Simulation summary

Within DFT-PBEsol, LaCoSnN (space group P4/nmm) is found to have a unit cell volume of 141.1 Å³ and a number of atoms in the cell of 8.
Within DFT-PBE, In3Ga2P2As3 (space group R3m) is found to have a unit cell volume (hexagonal axes, 30 atoms) of 780.7 Å³.
SnGe (space group Cm) was studied in DFT-PBE, where its unit cell volume equals 384.1 Å³ and its number of atoms in the cell equals 16.
CsI3 (space group Cmcm) was studied in DFT-PBE, where its unit cell volume equals 1025 Å³, its number of formula units Z equals 4 and its volume per atom equals 64.04 Å³.
Li2GdScNb20O32 (space group P1) was studied in DFT-r2SCAN, where its unit cell volume equals 728.0 Å³ and its number of formula units Z equals 1.
Within r2SCAN+rVV10, Sr7YO8 (space group Fm-3m) is found to have a unit cell volume of 1050 Å³ and a number of atoms in the cell of 64.
Within DFT-r2SCAN, orthorhombic ScBa2TaO6 (space group Amm2) is found to have a unit cell volume of 282.5 Å³, a number of atoms in the cell of 20 and a volume per atom of 14.13 Å³.
Within DFT-r2SCAN, orthorhombic SrO3 (space group Aea2) is found to have a unit cell volume (Z = 4) of 228.0 Å³ and a volume per atom of 14.25 Å³.